Computed values

Calculations on hole carriers in YbCuSb (ytterbium copper antimonide) (P6_3/mmc) with r2SCAN + SOC (remark: The undoped crystal's own electrons and holes change the coefficient by 10 μV/K or more up to 10²¹ per cm³ at 300 K, up to 10²¹ at 600 K and up to 10²¹ at 900 K, and the second set's often at heavier doping and lower temperature too. Those values, of which some even have their sign reversed, hang on the overlap, and on giving electrons and holes the same relaxation time. r2SCAN can close a real gap) yield a Seebeck coefficient α for a doping density of 1e+18/cm³ at room temperature of -53 μV K⁻¹, a Seebeck coefficient α for a doping density of 1e+19/cm³ at room temperature of -53 μV K⁻¹, a Seebeck coefficient α for a doping density of 1e+20/cm³ at room temperature of -54 μV K⁻¹ and a Seebeck coefficient α for a doping density of 1e+21/cm³ at room temperature of -62 μV K⁻¹.
With DFT (r2SCAN), we obtain for In3Ga2AsSb4 (R3m) (remark: without LO-TO splitting) a highest optical phonon frequency at Γ of 241 cm⁻¹.